When CaIr2Sn2 (P4/nmm, no. 129) is calculated with PET-MAD-S 1.6 (machine-learned potential), the volume of the unit cell (10 atoms) is 213.9 Å³.

We ran r2SCAN on BaAu3Sn4 (P4/mmm, no. 123) and found that its volume of the unit cell is 206.3 Å³ and its number of formula units Z is 1.

We ran r2SCAN+rVV10 on BaBiF6 (P1, no. 1) and found that its volume of the unit cell (Z = 2) is 246.2 Å³.

When HfSn3Si2Ge2O16 (Pmm2, no. 25) is calculated with PBEsol, the volume of the unit cell is 249.7 Å³ and the number of formula units Z is 1.

We ran PBEsol on NaIn(TeO3)2 (Pbca) and found that its volume of the unit cell (Z = 8) is 1188 Å³.

When LaGaAl3 (Fmm2, no. 42) is calculated with r2SCAN, the volume of the unit cell (Z = 4) is 414.2 Å³ and the volume per atom is 20.71 Å³.

When hcp Zn is calculated with rev-vdW-DF2, the volume of the unit cell is 30.30 Å³ and the number of atoms in the cell is 2.

We ran PBE on Y2Mg7S10 (C2/m, no. 12) and found that its volume of the unit cell is 758.9 Å³ and its number of formula units Z is 2.

When Sr3AsP (Pmmn, no. 59) is calculated with SevenNet-0 (machine-learned potential), the volume of the unit cell (10 atoms) is 327.3 Å³.

When SrLaIn (Pnma, no. 62) is calculated with r2SCAN, the volume of the unit cell is 419.8 Å³ and the number of formula units Z is 4.

When Ir2PdSi2 (P4/mbm) is calculated with HSE06, the volume of the unit cell (Z = 2) is 135.6 Å³.

When CuGaSeTe (I212121, no. 24) is calculated with PBEsol+D3(BJ), the volume of the unit cell (Z = 4) is 374.5 Å³.

We ran rev-vdW-DF2 on BaCa2Bi3 (P4/mmm) and found that its volume of the unit cell is 195.6 Å³ and its number of atoms in the cell is 6.

When PdPt3SiGe3 (Pm) is calculated with PBE, the volume of the unit cell (8 atoms) is 132.7 Å³ and the volume per atom is 16.59 Å³.

We ran PBEsol on AlBN2 (Cm, no. 8) and found that its volume of the unit cell (16 atoms) is 138.3 Å³.

When CrSiTe3 (R-3, no. 148) is calculated with r2SCAN+rVV10, the volume of the unit cell (hexagonal axes) is 837.3 Å³, the number of atoms in the cell is 30 and the volume per atom is 27.91 Å³.

We ran PBEsol on W3Rh (Fm-3m) and found that its volume of the unit cell is 244.7 Å³ and its number of formula units Z is 4.

When Tl4PbTe3 (I4/mcm, no. 140) is calculated with BLYP, the volume of the unit cell (Z = 4) is 1224 Å³.

When Ni3ZrO5 (Cmcm) is calculated with r2SCAN+U, the volume of the unit cell (Z = 4) is 355.0 Å³.

We ran r2SCAN+rVV10 on Li2MnCoP2 (P-4m2, no. 115) and found that its volume of the unit cell is 78.90 Å³ and its number of atoms in the cell is 6.

When Hf2CoPd3Ge3 (Amm2, no. 38) is calculated with PBEsol, the volume of the unit cell is 280.5 Å³ and the number of atoms in the cell is 18.

When Mg4Au3In (P4/mmm, no. 123) is calculated with PET-OMat-S (machine-learned potential), the volume of the unit cell is 152.6 Å³ and the number of atoms in the cell is 8.

We ran rMS-RPBEl on KNaCd2Bi2 (P4mm) and found that its volume of the unit cell is 201.1 Å³, its number of formula units Z is 1 and its volume per atom is 33.52 Å³.

We ran r2SCAN on Sr6Au5P (Immm) and found that its volume of the unit cell (24 atoms) is 655.7 Å³.

We ran r2SCAN on CaPaGe3 (Immm, no. 71) and found that its volume of the unit cell (Z = 4) is 446.4 Å³.

When RhTe2 (Pa-3, no. 205) is calculated with r2SCAN, the volume of the unit cell (Z = 4) is 274.6 Å³.

We ran HSE06 on Li2MgZrSe4 (P2/m, no. 10) and found that its volume of the unit cell is 163.4 Å³ and its number of atoms in the cell is 8.

When CdPbS2 (P4/mmm) is calculated with HSEsol, the volume of the unit cell (Z = 1) is 90.73 Å³.

We ran PBEsol on La2NiSiO6 (P4/mmm, no. 123) (remark: not the ground state) and found that its volume of the unit cell (10 atoms) is 107.6 Å³.

We ran PBEsol on As2O3 (Fdd2, no. 43) and found that its volume of the unit cell is 738.0 Å³ and its number of atoms in the cell is 40.

When Mg2GeZn2O5 (R3m, no. 160) is calculated with PBE, the volume of the unit cell (hexagonal axes) is 392.8 Å³ and the number of formula units Z is 3.

When WN (P63mc, no. 186) is calculated with PBE, the volume of the unit cell (Z = 2) is 47.46 Å³.